HSE06 hybrid DFT gives Zr on the Hf site neighboring the Hf vacancy in HfO2 (space group Pca21) (remark: Zr_Hf–v_Hf(-4) may not be converged; Zr_Hf–v_Hf can rearrange into a lower defect) a defect magnetic moment μ in the q = -4 state of 0 μB.
HSE06 hybrid DFT predicts that Si on the Ga site neighboring the As vacancy in zinc-blende GaAs (space group F-43m) (remark: Si_Ga–v_As(-1) can rearrange into a lower defect; Si_Ga–v_As can rearrange into a lower defect) has a defect magnetic moment μ in the q = -1 state of 1 μB.
HSE06 hybrid DFT gives Mg on Al's site next to a vacancy of Al in alpha-Al2O3 (space group R-3c) (remark: Mg_Al–v_Al can rearrange into a lower defect; another spin is within 0.1 eV) a defect magnetic moment μ in the q = -1 state of 1 μB.
HSE06 hybrid DFT gives C on O's site next to Zr on Ga's site in beta-Ga2O3 (space group C2/m) (remark: C_O–Zr_Ga(+4) has rearranged away from the named sites; C_O–Zr_Ga(+4) may not be converged) a defect magnetic moment μ in the q = +4 state of 1 μB.
HSE06 hybrid DFT gives Al on the Hf site neighboring Ga on the Hf site in ordered Hf0.5Zr0.5O2 (space group Pc) (an ordered alloy) a defect magnetic moment μ in the q = -2 state of 0 μB.
HSE06 hybrid DFT gives a substitutional In impurity neighboring a Si self-interstitial in c-Si a defect magnetic moment μ in the q = +1 state of 0 μB and a defect magnetic moment μ in the q = 0 state of 1 μB.